{"formula": "rhombohedral FrRb2Ag3P2", "sg": "R-3m", "xc": "r2SCAN+rVV10", "⟨q_Bader⟩(Fr) [e]": 0.74, "⟨q_Bader⟩(Rb) [e]": 0.75, "⟨q_Bader⟩(Ag) [e]": -0.10, "⟨q_Bader⟩(P) [e]": -0.97}
{"formula": "tetragonal Au2AgZn", "sg": "P4/mmm", "xc": "LDA", "density of states within about 0.2 eV of the Fermi energy [states/eV per atom]": 0.284, "⟨v_F⟩ [10⁵ m/s]": 9.927}
{"formula": "orthorhombic Zr4CN3", "sg": "Pmmm", "xc": "PET-OMAD-S (machine-learned potential)", "volume per atom [Å³ per atom]": 12}
{"formula": "CaPdSi", "sg": "P21/c", "case": "dilute Cu solute", "xc": "r2SCAN", "remark": "it replaces Pd; with a chemical potential of -1.19 eV for the replaced atom", "dissolution energy from the elemental solute [eV]": 0.15}
{"formula": "ErSi2", "sg": "I41/amd", "xc": "r2SCAN", "⟨q_Bader⟩(Er) [e]": 1.55, "⟨q_Bader⟩(Si) [e]": -0.78}
{"formula": "monoclinic Rb2CaCeS4", "sg": "P2/m", "xc": "r2SCAN+rVV10", "E_form [eV atom⁻¹]": -2.0}
{"formula": "Zr9Mo4O3", "sg": "P63/mmc", "case": "at 300 K", "xc": "r2SCAN", "median phonon MFP for thermal transport [nm]": 68, "median group velocity of heat-carrying phonons [km s⁻¹]": 2.9, "median phonon scattering time for heat-carrying modes [ps]": 21}
{"formula": "orthorhombic Mg2PdAu5", "sg": "Pbam", "xc": "r2SCAN", "unscreened Drude ħω_p [eV]": 5.73, "lowest bare plasma energy over all polarisations [eV]": 5.34, "quasi-static Q_LSPR (−ε_1/ε_2) at 633 nm": 1.0, "solar absorptance of an opaque sample [%]": 28, "daylight transmittance of a 10 nm film [%]": 36, "hyperbolic window width [eV]": 0.00}
{"formula": "orthorhombic Sr2Ag3Sn5", "sg": "Ibam", "xc": "r2SCAN", "E_form [eV atom⁻¹]": -0.4}
{"formula": "tetragonal WPtAl", "sg": "P4/nmm", "xc": "r2SCAN", "density of states within about 0.4 eV of the Fermi energy [states/eV per atom]": 0.421}
{"formula": "cubic Ca2RhH6", "sg": "Fm-3m", "xc": "r2SCAN", "E_form [eV atom⁻¹]": -0.6}
{"formula": "orthorhombic Y2Ni5P3", "sg": "Cmc21", "xc": "r2SCAN", "Y 4d partial density of states at the Fermi level per eV per Y atom": 0.53, "Ni 3d partial density of states at the Fermi level per eV per Ni atom": 0.52, "P 3p partial density of states at the Fermi level per eV per P atom": 0.26}
{"formula": "BaPt2As", "sg": "I-42d", "xc": "HISS", "lowest Γ-point phonon frequency excluding acoustic modes (imaginary reported as negative) [cm^-1]": 25.18}
{"formula": "orthorhombic YMg4Ga2", "sg": "Cmmm", "xc": "r2SCAN", "⟨q_Bader⟩(Y) [e]": 1.62, "⟨q_Bader⟩(Mg) [e]": 0.97, "⟨q_Bader⟩(Ga) [e]": -2.58}
{"formula": "ZnIn8", "sg": "I4/mmm", "xc": "r2SCAN", "shear elastic modulus [GPa]": 6.3, "Young's modulus (Y) [GPa]": 18.0, "Poisson ratio": 0.43, "ρ_calc [g cm⁻³]": 7.28, "B [GPa]": 44.5, "universal anisotropy index A^U": 0.35}
{"formula": "Ru2Si/Si(111) interface, with interfacial Ge", "xc": "r2SCAN", "specific interfacial energy [J/m2]": 0.32}